- SbI2 (Fd-3m, #227): r²SCAN+rVV10 unit cell volume (Z = 16) 2371 Å³, volume per atom 49.39 Å³
- Ta3ReS6 (P63/mcm, #193): DFT-r2SCAN cell volume V 344.2 Å³, number of formula units Z 2, volume per atom 17.21 Å³
- BeAlB6 (Cmce): DFT-r2SCAN unit cell volume 539.5 Å³, number of atoms in the cell 64, volume per atom 8.430 Å³
- Y3Sc2InN6 (P3m1): DFT-r2SCAN conventional cell volume (Z = 1) 158.5 Å³, volume per atom 13.21 Å³